Simulation summary

orthorhombic CaZrO3 (space group Pnma)
functional: r2SCAN
unit cell volume: 258.0 Å³
number of formula units Z: 4
volume per atom: 12.90 Å³

orthorhombic SmMoO3 (space group #62)
functional: r2SCAN
unit cell volume: 251.8 Å³
number of formula units Z: 4

Y6MnSi2S14 (space group P3)
functional: r2SCAN
unit cell volume: 478.2 Å³
number of formula units Z: 1
volume per atom: 20.79 Å³

Ta3ZrW2C3 (space group P3m1)
functional: optB86b-vdW
unit cell volume: 123.9 Å³
number of atoms in the cell: 9
volume per atom: 13.77 Å³

rhombohedral ScBi2FeO6 (space group #146)
functional: PBE
unit cell volume (hexagonal axes): 407.3 Å³
number of atoms in the cell: 30

tetragonal PtCuGa2 (space group #119)
functional: SCAN+rVV10
unit cell volume (8 atoms): 108.5 Å³

Hf3Si2 (space group P4/mbm)
functional: revPBE+D3
unit cell volume (10 atoms): 173.9 Å³

monoclinic Sr2Nb2O7 (strontium pyroniobate) (space group #4)
functional: r2SCAN
unit cell volume: 608.1 Å³
number of formula units Z: 4

rhombohedral LaPdCuZn (space group #160)
functional: PBEsol
unit cell volume (hexagonal axes): 232.7 Å³
number of atoms in the cell: 12

triclinic Co2Ni3Pt5Cu6 (space group #1)
functional: EAM (force field)
unit cell volume (Z = 1): 197.8 Å³

double perovskite strontium copper tungstate
functional: PBE
unit cell volume (Z = 2): 257.1 Å³

CsCl-type RhIn (space group #221)
functional: SCAN
unit cell volume (Z = 1): 32.71 Å³

orthorhombic GeWO4 (space group #52)
functional: r2SCAN
unit cell volume: 315.4 Å³
number of formula units Z: 4

gamma′-Ni3Al (space group Pm-3m)
functional: RPBE
unit cell volume: 46.58 Å³
number of formula units Z: 1

cubic Ti2FeNi (space group #225)
functional: PBE
unit cell volume: 212.3 Å³
number of formula units Z: 4

monoclinic Co2In3 (space group #12)
functional: r2SCAN
unit cell volume: 183.2 Å³
number of formula units Z: 2

FeBr3 (space group R-3c)
functional: r²SCAN+rVV10
unit cell volume (hexagonal axes): 601.9 Å³
number of atoms in the cell: 24
volume per atom: 25.08 Å³

LiAgIn2Se3Te (space group P1)
functional: PET-MAD-S 1.6 (machine-learned potential)
unit cell volume: 228.5 Å³
number of formula units Z: 1
volume per atom: 28.57 Å³

SrCaZn (space group P4/nmm)
functional: r2SCAN
unit cell volume: 208.9 Å³
number of atoms in the cell: 6

triclinic C24H24I2S2Si2 (space group #2)
functional: r²SCAN+rVV10
unit cell volume (54 atoms): 619.4 Å³
volume per atom: 11.47 Å³

orthorhombic TbReCo (space group #74)
functional: r2SCAN
unit cell volume: 207.2 Å³
number of formula units Z: 4

Zr5Sc3Si (space group Fmm2)
functional: PBEsol
unit cell volume (36 atoms): 757.7 Å³

HgTe (space group F-43m)
functional: r2SCAN
unit cell volume: 284.1 Å³
number of formula units Z: 4

delafossite LaCuO2 (space group R-3m)
functional: LDA
unit cell volume (hexagonal axes): 210.1 Å³
number of formula units Z: 3
volume per atom: 17.51 Å³

tetragonal Ir3Pt2Al5 (space group #123)
functional: LDA
unit cell volume: 135.2 Å³
number of atoms in the cell: 10

monoclinic Na2Sn2Se3 (space group #14)
functional: r2SCAN
unit cell volume (28 atoms): 801.4 Å³

rhombohedral Pt3Ni5 (space group #160)
functional: PBEsol
unit cell volume (hexagonal axes, 24 atoms): 300.0 Å³

tetragonal Mn4VFeGe2N2 (space group #97)
functional: PBEsol
remark: doubtful
unit cell volume (20 atoms): 213.0 Å³

tetragonal Sc2TiZnN (space group #123)
functional: HISS
unit cell volume: 77.78 Å³
number of atoms in the cell: 5

orthorhombic ordered Mg0.5Cd0.5SnS2 (space group #65)
functional: r2SCAN
unit cell volume (16 atoms): 348.6 Å³

fcc ruthenium
functional: AM05
unit cell volume: 53.18 Å³
number of atoms in the cell: 4

Al2NP (space group R3m)
functional: PW91
unit cell volume (hexagonal axes, 12 atoms): 186.0 Å³